r²SCAN gives Hf7TiO16 (No. 1) a hole Frohlich coupling of 3.37, a hole polaron binding of 261 meV, a hole polaron mass of 5.0 m_e and a mean longitudinal polar phonon of 74 meV.
HSE gives LaIr3B2 (No. 191) (remark: doubtful: it relaxed to a cell whose proportions differ from the given one's by over 8%) a density of states within about 0.2 eV of the Fermi level of 0.149 states/eV per atom.
r2SCAN+D4 gives Ga4HfSe6 (No. 166) a formation energy of -0.9 eV/atom.
r²SCAN gives Sc3InS (No. 221) a mean Bader charge (Sc) of 1.39 e, a mean Bader charge (In) of -1.96 e and a mean Bader charge (S) of -2.20 e.
HSE gives a Ni_In center in amorphous In40O60 (at.%) (site-averaged) (remark: this method missed its lab check; a learned potential made the glass; often inside a band) a vertical level above valence band (charge 0 to -1) of 2.53 eV and a vertical level below conduction band (charge 0 to -1) of -0.38 eV.
DFT-LDA predicts that AlBN2 (No. 26) (under biaxial strain of -2.4% in the (100) plane) has a theoretical smallest direct gap of 4.596 eV.
vdW-DF3-opt2 gives Heusler Mn2VAl (No. 225) a lattice constant a of 5.767 Å. In experiments on Mn2VAl (Fm-3m), a = 5.897 Å (L2_1).
a dielectric-dependent hybrid + spin-orbit coupling predicts that the Y0.5La0.5AlO3–BiAlO3 heterointerface (substrate: BiAlO3(001)) has a hole barrier from the first layer into the second of -1.265 eV, a theoretical first layer's gap of 6.631 eV and a theoretical second layer's gap of 2.973 eV.
r²SCAN gives Mn2Pd3Pt7 (No. 69) a mean Bader basin volume (Mn) of 10.0 Å³, a mean Bader basin volume (Pd) of 14.4 Å³ and a mean Bader basin volume (Pt) of 16.8 Å³.
r2SCAN+U gives Ba2MgMo4O10(SeO3)4 (No. 1) a hole mass (at 7° from [10−1]) of 29 m_e.
r²SCAN gives GeSiC (Ima2) a lattice constant a of 2.587 Å, a lattice constant b of 5.325 Å, a lattice constant c of 11.88 Å, a density of 4.575 g/cm³, a mean distance to the nearest neighbour of 1.873 Å and a shortest distance from Si to its first shell of neighbours of 1.921 Å.
r2SCAN + spin-orbit coupling predicts that Sc5Fe2Cu (I4/mcm) has an orbital moments (spins along c, Cu) of 0.001 μB and an orbital moments (spins along a, Cu) of 0.002 μB.